formula & symmetry & theory & unit cell volume [Å³] & number of formula units Z & volume per atom [Å³] \\
\hline
Ba$_3$HfTi$_2$O$_9$ & Pmm2, orthorhombic & SevenNet-0 (machine-learned potential) & 209.8 & 1 & 13.98 \\